First-principles data

We ran r2SCAN+rVV10 on monoclinic Sr₃As₂F in C2/c, No. 15 and found that its electrons per atom (filled shells, As 4s) is 1.8, its band centre from the valence band top (filled shells, As 4s) is -9.22 eV, its electrons per atom (filled shells, As 4p) is 4.7, its band centre from the valence band top (filled shells, As 4p) is -1.15 eV, its electrons per atom (filled shells, F 2p) is 5.8 and its band centre from the valence band top (filled shells, F 2p) is -6.25 eV.